Ra2SrWO6 (C2/m) was studied in r2SCAN, where its unit cell volume equals 328.0 Å³, its number of atoms in the cell equals 20 and its volume per atom equals 16.40 Å³.
Within r2SCAN+rVV10, LaCm3O4Br4 (Amm2) is found to have a cell volume V of 491.5 Å³ and a number of atoms in the cell of 24.
ScHf5Pd16Si7 (I4mm) was studied in LDA, where its cell volume equals 854.9 Å³, its number of formula units Z equals 2 and its volume per atom equals 14.74 Å³.
SiCl4 (I-43m) was studied in r2SCAN+D3(BJ), where its unit-cell volume (Z = 2) equals 320.8 Å³.
Within r2SCAN, Sc2Pd2Pt2Zn3 (Cm) is found to have a unit cell volume of 280.5 Å³ and a number of formula units Z of 2.
Within r2SCAN+rVV10, CsMg2In2Cl7 (R32) is found to have a cell volume V (hexagonal axes, 36 atoms) of 1285 Å³.
Within r2SCAN+SOC, CsScCdF6 (P312) is found to have a unit cell volume of 183.9 Å³, a number of atoms in the cell of 9 and a volume per atom of 20.43 Å³.
Within vdW-DF2, GaAl4N2P3 (Cm) is found to have a volume of the conventional unit cell of 349.8 Å³ and a number of formula units Z of 2.
Within r2SCAN, RbAlF4 (P4/mbm) is found to have a cell volume (Z = 2) of 163.8 Å³.
Within PBE, TiNbN2 (P2/m) is found to have a unit cell volume of 122.3 Å³ and a number of formula units Z of 3.
Nb3Cu2Al4 (C2/m) was studied in SG4, where its volume of the unit cell equals 273.1 Å³, its number of formula units Z equals 2 and its volume per atom equals 15.17 Å³.
BaMgAg2In2 (P-3m1) was studied in optB86b-vdW, where its conventional cell volume equals 156.7 Å³ and its number of formula units Z equals 1.
NiAs-type PtSn (P63/mmc) was studied in RPBE, where its conventional cell volume equals 85.01 Å³ and its number of atoms in the cell equals 4.
Within r2SCAN+D3(BJ)-ATM+SOC, Zn2HgS3 (Cmc21) is found to have a volume of the unit cell (Z = 4) of 507.4 Å³.
Nb4AlSn (I422) was studied in PBEsol, where its cell volume V (12 atoms) equals 217.8 Å³.
YAlWO6 (P-31c) was studied in r2SCAN, where its unit cell volume equals 211.5 Å³ and its number of formula units Z equals 2.